First-principles data

monoclinic MoO$_2$I$_2$ [C2/c], external pressure of 2 GPa
functional: PBEsol+DMFT
electronic heat capacity coefficient γ: 2.035 mJ/(mol K²)

orthorhombic TiIr$_2$ [Cmmm]
functional: PBEsol+DMFT
electronic heat capacity coefficient γ: 4.341 mJ/(mol K²)

tetragonal FeCo$_4$Al$_5$ [P4/mmm]
functional: PBEsol+DMFT
electronic heat capacity coefficient γ: 14.49 mJ/(mol K²)

tetragonal Ba$_3$Ti$_2$S$_6$ [I4/mmm]
functional: PBEsol+DMFT
electronic heat capacity coefficient γ: 25.06 mJ/(mol K²)

tetragonal Sc$_4$Nb$_4$SnGe$_3$ [I4mm]
functional: PBEsol+DMFT
electronic heat capacity coefficient γ: 35.34 mJ/(mol K²)

orthorhombic chromium disilicide (CrSi2) [Fddd], (001)-plane biaxial strain: +3%, cell clamped out of plane
functional: PBEsol+DMFT
electronic heat capacity coefficient γ: 0.324 mJ/(mol K²)

MoRu4Co3 [Cmm2], at 1.5 GPa
functional: PBEsol+DMFT
electronic heat capacity coefficient γ: 33.864 mJ/(mol K²)

orthorhombic La$_2$NiZn [Amm2]
functional: PBEsol+DMFT
electronic heat capacity coefficient γ: 10.196 mJ/(mol K²)

tetragonal VSiSe [P4/nmm]
functional: PBEsol+DMFT
electronic heat capacity coefficient γ: 5.154 mJ/(mol K²)

tetragonal VAu [P4/mmm]
functional: PBEsol+DMFT
electronic heat capacity coefficient γ: 11.350 mJ/(mol K²)

tetragonal Rh$_2$NiZn$_4$ [I4/mmm]
functional: PBEsol+DMFT
electronic heat capacity coefficient γ: 2.884 mJ/(mol K²)

orthorhombic Mg$_5$TiGa$_2$ [C222]
functional: PBEsol+DMFT
electronic heat capacity coefficient γ: 20.592 mJ/(mol K²)

hexagonal vanadium ditelluride (VTe2) [P6$_3$mc]
functional: PBEsol+DMFT
electronic heat capacity coefficient γ: 15.549 mJ/(mol K²)

tetragonal Ta$_2$VFe [P4/mmm]
functional: PBEsol+DMFT
electronic heat capacity coefficient γ: 8.096 mJ/(mol K²)

monoclinic NiAu$_2$Ag [Cm]
functional: PBEsol+DMFT
electronic heat capacity coefficient γ: 10.652 mJ/(mol K²)

monoclinic CoPdNi$_3$ [Cm]
functional: PBEsol+DMFT
electronic heat capacity coefficient γ: 130.25 mJ/(mol K²)

tetragonal Ni$_2$Co$_3$ [I4/mmm]
functional: PBEsol+DMFT
electronic heat capacity coefficient γ: 65.75 mJ/(mol K²)

monoclinic ordered Ta$_{0.5}$Nb$_{0.5}$S$_2$ [Pm]
functional: PBEsol+DMFT
electronic heat capacity coefficient γ: 5.412 mJ/(mol K²)

orthorhombic AlCoNiCu [Pmmm]
functional: PBEsol+DMFT
electronic heat capacity coefficient γ: 15.944 mJ/(mol K²)

tetragonal Zr$_5$Ti$_3$Co$_2$Ag$_6$ [I4mm], external pressure of 5 GPa
functional: PBEsol+DMFT
electronic heat capacity coefficient γ: 54.38 mJ/(mol K²)

tetragonal Fe$_5$Al$_4$Si [P4/mmm], +3% (110) biaxial strain
functional: PBEsol+DMFT
electronic heat capacity coefficient γ: 52.16 mJ/(mol K²)

cubic TiAgSn [F-43m], using the ScAgSn cell parameters
functional: PBEsol+DMFT
electronic heat capacity coefficient γ: 15.396 mJ/(mol K²)

orthorhombic Fe$_4$NiAl$_3$ [Cmmm]
functional: PBEsol+DMFT
electronic heat capacity coefficient γ: 39.728 mJ/(mol K²)

tetragonal LaPd$_2$GaGe(100) slab [P4/nmm], thickness t = 4.3 Å
functional: PBEsol+DMFT
electronic heat capacity coefficient γ: 8.240 mJ/(mol K²)